r²SCAN+rVV10 gives Cs2NaCmI6 (space group Fm-3m) an electron DOS mass mde of 17 m_e, an effective density of states at the conduction band edge at 300 K of 1.7e+21 cm^-3, an energy distance to the next-lowest conduction band with the same spin orientation of 0.09 eV, a ΔE from CBM to opposite-spin CBM of 0.72 eV, an effective hole mass of 1.4 m_e and a hole DOS mass mdh of 5.3 m_e.
r²SCAN+rVV10 gives AgBaSTe2Y (space group Cmcm) an electron DOS mass mde of 0.53 m_e, an effective density of states at the conduction band edge at 300 K of 9.7e+18 cm^-3, a CB1–CB2 separation of 0.40 eV, an effective hole mass of 0.55 m_e, a hole DOS mass mdh of 0.64 m_e and an effective density of states at the valence band edge at 300 K of 1.3e+19 cm^-3.
r²SCAN+U predicts that CeCm(PO4)2 (space group I-4m2) has an electron DOS mass mde of 13 m_e, an effective density of states at the conduction band edge at 300 K of 1.1e+21 cm^-3, an energy distance to the next-lowest conduction band with the same spin orientation of 0.02 eV, a ΔE from CBM to opposite-spin CBM of 0.90 eV, a hole DOS mass mdh of 22 m_e and an effective density of states at the valence band edge at 300 K of 2.5e+21 cm^-3.
r²SCAN+rVV10 gives Se5Sr6 (space group C2/m) an electron DOS mass mde of 1.3 m_e, an effective density of states at the conduction band edge at 300 K of 3.6e+19 cm^-3, a CB1–CB2 separation of 0.44 eV, an effective hole mass of 3.6 m_e, a hole DOS mass mdh of 8.3 m_e and an effective density of states at the valence band edge at 300 K of 6e+20 cm^-3.
r²SCAN+U gives BaZnCoF6 (space group C2/c) an electron DOS mass mde of 30 m_e, an effective density of states at the conduction band edge at 300 K of 4e+21 cm^-3, an energy distance to the next-lowest conduction band with the same spin orientation of 0.00 eV, a ΔE from CBM to opposite-spin CBM of 0.14 eV, a hole DOS mass mdh of 20 m_e and an effective density of states at the valence band edge at 300 K of 2.2e+21 cm^-3.
r²SCAN+rVV10 gives Br3CsHRb (space group Cmcm) an electron DOS mass mde of 0.41 m_e, an effective density of states at the conduction band edge at 300 K of 6.7e+18 cm^-3, a CB1–CB2 separation of 0.83 eV, an effective hole mass of 4.4 m_e, a hole DOS mass mdh of 7.8 m_e and an effective density of states at the valence band edge at 300 K of 5.5e+20 cm^-3.
r²SCAN+rVV10 gives Br5Cs6I (space group C2/m) an electron DOS mass mde of 0.38 m_e, an effective density of states at the conduction band edge at 300 K of 5.8e+18 cm^-3, a CB1–CB2 separation of 1.12 eV, an effective hole mass of 7.4 m_e, a hole DOS mass mdh of 15 m_e and an effective density of states at the valence band edge at 300 K of 1.4e+21 cm^-3.
r²SCAN+rVV10 gives C7H7FN2S (space group P2_1/c) an electron DOS mass mde of 7.0 m_e, an effective density of states at the conduction band edge at 300 K of 4.7e+20 cm^-3, a CB1–CB2 separation of 0.00 eV, an effective hole mass of 15 m_e, a hole DOS mass mdh of 12 m_e and an effective density of states at the valence band edge at 300 K of 1.1e+21 cm^-3.
r²SCAN+rVV10 gives C16H13N3S (space group P-1) an electron DOS mass mde of 4.9 m_e, an effective density of states at the conduction band edge at 300 K of 2.7e+20 cm^-3, a CB1–CB2 separation of 0.06 eV, an effective hole mass of 11 m_e, a hole DOS mass mdh of 9.0 m_e and an effective density of states at the valence band edge at 300 K of 6.7e+20 cm^-3.
r²SCAN+rVV10 predicts that C13H9MnNO5 (space group Imma) has an electron DOS mass mde of 6.6 m_e, an effective density of states at the conduction band edge at 300 K of 4.2e+20 cm^-3, an energy distance to the next-lowest conduction band with the same spin orientation of 0.04 eV, a hole DOS mass mdh of 22 m_e, an effective density of states at the valence band edge at 300 K of 2.6e+21 cm^-3 and a separation of the two highest valence bands in the VBM spin channel of 0.14 eV.
r²SCAN+rVV10 gives F6PSb (space group Pm) an electron DOS mass mde of 2.8 m_e, an effective density of states at the conduction band edge at 300 K of 1.1e+20 cm^-3, a CB1–CB2 separation of 1.20 eV, an effective hole mass of 3.5 m_e, a hole DOS mass mdh of 6.0 m_e and an effective density of states at the valence band edge at 300 K of 3.7e+20 cm^-3.
r²SCAN+rVV10 gives Cu5PdCl12 (space group P-1) an electron DOS mass mde of 11 m_e, an effective density of states at the conduction band edge at 300 K of 9.8e+20 cm^-3, an energy distance to the next-lowest conduction band with the same spin orientation of 0.07 eV, an effective hole mass of 46 m_e, a hole DOS mass mdh of 17 m_e and an effective density of states at the valence band edge at 300 K of 1.8e+21 cm^-3.
r²SCAN+rVV10 gives SrYAlSe4 (space group P21/m) an electron DOS mass mde of 0.50 m_e, an effective density of states at the conduction band edge at 300 K of 9e+18 cm^-3, a CB1–CB2 separation of 0.94 eV, an effective hole mass of 0.66 m_e, a hole DOS mass mdh of 1.1 m_e and an effective density of states at the valence band edge at 300 K of 2.9e+19 cm^-3.
DFT-r2SCAN gives NaNb3O8 (space group Pmmn) an electron DOS mass mde of 2.5 m_e, an effective density of states at the conduction band edge at 300 K of 1e+20 cm^-3, a CB1–CB2 separation of 0.00 eV, an effective hole mass of 5.0 m_e, a hole DOS mass mdh of 6.4 m_e and an effective density of states at the valence band edge at 300 K of 4.1e+20 cm^-3.
DFT-r2SCAN predicts that CaGe2O7Zr (space group C2) has an electron DOS mass mde of 0.52 m_e, an effective density of states at the conduction band edge at 300 K of 9.4e+18 cm^-3, a CB1–CB2 separation of 0.62 eV, an effective hole mass of 3.4 m_e, a hole DOS mass mdh of 4.9 m_e and an effective density of states at the valence band edge at 300 K of 2.7e+20 cm^-3.
DFT-r2SCAN predicts that La2O12S3 (space group C2/c) has an electron DOS mass mde of 17 m_e, an effective density of states at the conduction band edge at 300 K of 1.7e+21 cm^-3, a CB1–CB2 separation of 0.00 eV, an effective hole mass of 12 m_e, a hole DOS mass mdh of 14 m_e and an effective density of states at the valence band edge at 300 K of 1.3e+21 cm^-3.
r²SCAN+rVV10 predicts that C12H11NO3S2 (space group P-1) has an electron DOS mass mde of 2.6 m_e, an effective density of states at the conduction band edge at 300 K of 1e+20 cm^-3, a CB1–CB2 separation of 0.47 eV, an effective hole mass of 4.4 m_e, a hole DOS mass mdh of 5.7 m_e and an effective density of states at the valence band edge at 300 K of 3.4e+20 cm^-3.
DFT-r2SCAN predicts that double perovskite Ca2InNbO6 has an electron DOS mass mde of 1.0 m_e, an effective density of states at the conduction band edge at 300 K of 2.6e+19 cm^-3, a CB1–CB2 separation of 0.00 eV, an effective hole mass of 4.6 m_e, a hole DOS mass mdh of 12 m_e and an effective density of states at the valence band edge at 300 K of 1e+21 cm^-3.
r²SCAN+U gives mullite-type Mn2NdO5 an electron DOS mass mde of 5.2 m_e, an effective density of states at the conduction band edge at 300 K of 3e+20 cm^-3, an energy distance to the next-lowest conduction band with the same spin orientation of 0.00 eV, an effective hole mass of 7.2 m_e, a hole DOS mass mdh of 7.2 m_e and an effective density of states at the valence band edge at 300 K of 4.9e+20 cm^-3.
DFT-r2SCAN gives N3Pm2Pr (space group P-3m1) an electron DOS mass mde of 0.38 m_e, an effective density of states at the conduction band edge at 300 K of 5.9e+18 cm^-3, a CB1–CB2 separation of 3.16 eV, an effective hole mass of 0.44 m_e, a hole DOS mass mdh of 1.2 m_e and an effective density of states at the valence band edge at 300 K of 3.3e+19 cm^-3.
DFT-r2SCAN gives LiNa2PaS4 (space group P2/m) an electron DOS mass mde of 12 m_e, an effective density of states at the conduction band edge at 300 K of 9.8e+20 cm^-3, a CB1–CB2 separation of 0.08 eV, an effective hole mass of 1.8 m_e, a hole DOS mass mdh of 5.4 m_e and an effective density of states at the valence band edge at 300 K of 3.1e+20 cm^-3.
DFT-r2SCAN predicts that K3Mg2NpS6 (space group C2/m) has an electron DOS mass mde of 8.2 m_e, an effective density of states at the conduction band edge at 300 K of 5.9e+20 cm^-3, an energy distance to the next-lowest conduction band with the same spin orientation of 0.05 eV, an effective hole mass of 12 m_e, a hole DOS mass mdh of 8.1 m_e and an effective density of states at the valence band edge at 300 K of 5.8e+20 cm^-3.
r²SCAN+U predicts that As2FeNaO7 (space group C2) has an electron DOS mass mde of 28 m_e, an effective density of states at the conduction band edge at 300 K of 3.7e+21 cm^-3, an energy distance to the next-lowest conduction band with the same spin orientation of 0.06 eV, an effective hole mass of 10 m_e, a hole DOS mass mdh of 10 m_e and an effective density of states at the valence band edge at 300 K of 8.4e+20 cm^-3.
DFT-r2SCAN predicts that F6In3Sc (space group Fmmm) has an electron DOS mass mde of 1.1 m_e, an effective density of states at the conduction band edge at 300 K of 3.1e+19 cm^-3, a CB1–CB2 separation of 1.84 eV, an effective hole mass of 2.0 m_e, a hole DOS mass mdh of 6.3 m_e and an effective density of states at the valence band edge at 300 K of 4e+20 cm^-3.
r²SCAN+U predicts that B6FeO18Sr6Y (space group R-3) has an electron DOS mass mde of 23 m_e, an effective density of states at the conduction band edge at 300 K of 2.8e+21 cm^-3, an energy distance to the next-lowest conduction band with the same spin orientation of 0.00 eV, a ΔE from CBM to opposite-spin CBM of 2.84 eV, an effective hole mass of 11 m_e and a hole DOS mass mdh of 9.3 m_e.
r²SCAN+rVV10 gives Tl2SrCaBr6 (space group R3) an electron DOS mass mde of 3.3 m_e, an effective density of states at the conduction band edge at 300 K of 1.5e+20 cm^-3, a CB1–CB2 separation of 0.03 eV, an effective hole mass of 5.6 m_e, a hole DOS mass mdh of 9.0 m_e and an effective density of states at the valence band edge at 300 K of 6.8e+20 cm^-3.
r²SCAN+rVV10 gives Cl6InK2Rb (space group R3) an electron DOS mass mde of 0.77 m_e, an effective density of states at the conduction band edge at 300 K of 1.7e+19 cm^-3, a CB1–CB2 separation of 2.07 eV, an effective hole mass of 25 m_e, a hole DOS mass mdh of 32 m_e and an effective density of states at the valence band edge at 300 K of 4.4e+21 cm^-3.
DFT-r2SCAN predicts that InNbO6Sr2 (space group C2/m) has an electron DOS mass mde of 0.83 m_e, an effective density of states at the conduction band edge at 300 K of 1.9e+19 cm^-3, a CB1–CB2 separation of 0.10 eV, an effective hole mass of 2.5 m_e, a hole DOS mass mdh of 6.1 m_e and an effective density of states at the valence band edge at 300 K of 3.8e+20 cm^-3.
DFT-r2SCAN predicts that N2O2Sr2U (space group I4/mmm) has an electron DOS mass mde of 29 m_e, an effective density of states at the conduction band edge at 300 K of 3.8e+21 cm^-3, a CB1–CB2 separation of 0.31 eV, an effective hole mass of 0.49 m_e, a hole DOS mass mdh of 1.6 m_e and an effective density of states at the valence band edge at 300 K of 5.3e+19 cm^-3.
r²SCAN+rVV10 predicts that KNa4Sb3Sn (space group P2_1/c) has an electron DOS mass mde of 1.3 m_e, an effective density of states at the conduction band edge at 300 K of 3.9e+19 cm^-3, a CB1–CB2 separation of 0.00 eV, an effective hole mass of 0.74 m_e, a hole DOS mass mdh of 1.0 m_e and an effective density of states at the valence band edge at 300 K of 2.5e+19 cm^-3.
r²SCAN+U gives MgNi2O6W (space group R3) an electron DOS mass mde of 11 m_e, an effective density of states at the conduction band edge at 300 K of 9.5e+20 cm^-3, an energy distance to the next-lowest conduction band with the same spin orientation of 0.01 eV, an effective hole mass of 4.8 m_e, a hole DOS mass mdh of 9.1 m_e and an effective density of states at the valence band edge at 300 K of 6.9e+20 cm^-3.
DFT-r2SCAN predicts that Na2O3S2 (space group P2_1/c) has an electron DOS mass mde of 3.8 m_e, an effective density of states at the conduction band edge at 300 K of 1.9e+20 cm^-3, a CB1–CB2 separation of 0.00 eV, an effective hole mass of 17 m_e, a hole DOS mass mdh of 20 m_e and an effective density of states at the valence band edge at 300 K of 2.2e+21 cm^-3.